Calculated properties

formula & space group & system & functional & remark & result \\
\hline
Tl$_{3}$PrY$_{2}$Te$_{6}$ & C2/m & - & r²SCAN+rVV10 & - & E$_{f}$ -1.25 eV atom⁻¹ \\
C$_{12}$H$_{12}$Cl$_{4}$Cu$_{2}$N$_{6}$ & C2/c & - & r²SCAN+rVV10 & - & mean Bader effective charge Q$_{B}$ of Cu 1.04 e; mean Bader effective charge Q$_{B}$ of C 0.38 e; mean Bader effective charge Q$_{B}$ of N -1.16 e; mean Bader effective charge Q$_{B}$ of H 0.24 e; mean Bader effective charge Q$_{B}$ of Cl -0.65 e \\
Fddd Ag2SO4(011) on P4/nmm LaOF(100) & - & - & r²SCAN+rVV10 & - & separation work 1.19 J/m²; minimum atom–atom distance between film and substrate 2.06 Å; interfacial dipole shift 1.99 eV \\
In0.4375Al0.375Ga0.1875As/GaAs0.4375Sb0.5625 on InP(001) & - & - & HSE06 + SOC & - & conduction band lineup (second layer measured from the first layer) 0.156 eV; valence band lineup (first layer measured from the second layer) -0.663 eV; calculated band gap of the first layer 1.199 eV; calculated band gap of the second layer 0.693 eV \\
C$_{18}$H$_{22}$Cl$_{4}$N$_{10}$O$_{3}$Re$_{2}$ & C2/m & - & r²SCAN+rVV10 & - & electron effective mass 31.00 m₀ \\
alpha-anhydrous magnesium sulfate & - & Mg-site Zn (ZnMg) & r²SCAN with HSE06 band edges & - & (0/-) CTL above the VBM 7.04 eV; (0/-) CTL below the CBM 0.74 eV; (-/2-) CTL above the VBM 7.13 eV; (-/2-) CTL below the CBM 0.66 eV \\
Y$_{6}$Ni$_{2}$In & Immm & - & r²SCAN & - & Drude plasma energy ħΩ_p 1.58 eV; Fermi-surface rms average of v$_{F}$ 1.72 ×10⁵ m/s; ρλ 37.7 ×10⁻¹⁶ Ω m²; minimum plasma frequency 1.42 eV; maximum plasma frequency 1.78 eV; ρλ along the most favorable axis 30.4 ×10⁻¹⁶ Ω m² \\
SrCaZn2Te2O10 & C2 & - & AM05+U & doubtful: it includes the strain energy of another functional's geometry & mixing enthalpy with respect to C2/c CaZnTeO$_{5}$ and C2/c SrZnTeO$_{5}$ -0.296 meV/atom \\
K$_{2}$YPuTe$_{4}$ & P2/m & - & HSE06 & - & calculated band gap 1.94 eV \\
perovskite potassium trifluoromagnesate & - & ion: F, by: vacancy, directions: 1 & a search for hops corrected in HSE06 (with a learned potential, which alone relaxed some or all structures) & - & E$_{m}$(V_F) along the lowest-barrier path (HSE06) 0.504 eV \\
ZnAl$_{2}$S$_{4}$ (110) [Fd-3m]/B (11-20) [R-3m] interface & - & - & r²SCAN+rVV10 with HSE06 band edges & - & valence band lineup (film measured from the substrate) -3.28 eV; conduction band lineup (film measured from the substrate) -1.92 eV \\
Ca2LaNbO6 & Pc & - & r²SCAN & - & E(VB) − E(VB−1) 0.00 eV \\